Calculated properties

wurtzite-derived Zn₂PN₃ (temperature: 300) was studied in Boltzmann equation in the hybrid HSE06, where its mean lattice thermal conductivity at 300 K by the Boltzmann equation in HSE06 equals 29.36 W/(m K), its lattice thermal conductivity in its worst direction at 300 K by the Boltzmann equation in HSE06 equals 26.46 W/(m K), its ratio of the best direction's lattice thermal conductivity to the worst's at 300 K by the Boltzmann equation in HSE06 equals 1.23, its mean width of the phonons, as a share of their frequency, at 300 K by the Boltzmann equation in HSE06 equals 1.10 % and its share of the lattice thermal conductivity that is tunnelling between modes at 300 K by the Boltzmann equation in HSE06 equals 1.00 %.
normal spinel MgAl₂O₄ (temperature: 300) was studied in Boltzmann equation in the hybrid HSE06, where its mean lattice thermal conductivity at 300 K by the Boltzmann equation in HSE06 equals 36.10 W/(m K), its lattice thermal conductivity in its worst direction at 300 K by the Boltzmann equation in HSE06 equals 36.10 W/(m K), its ratio of the best direction's lattice thermal conductivity to the worst's at 300 K by the Boltzmann equation in HSE06 equals 1.00, its mean width of the phonons, as a share of their frequency, at 300 K by the Boltzmann equation in HSE06 equals 0.79 % and its share of the lattice thermal conductivity that is tunnelling between modes at 300 K by the Boltzmann equation in HSE06 equals 3.47 %. Measurements on it find a thermal conductivity of 0.15 W/(cm K) (spinel, single crystal, 298 K).
Within Boltzmann equation in the hybrid HSE06, Sc3TaO7 (Cm) (temperature: 300) is found to have a mean lattice thermal conductivity at 300 K by the Boltzmann equation in HSE06 of 2.85 W/(m K), a mean width of the phonons, as a share of their frequency, in HSE06 at 300 K of 7.4 % and a share of the lattice thermal conductivity that is tunnelling between modes at 300 K by the Boltzmann equation in HSE06 of 21.06 %.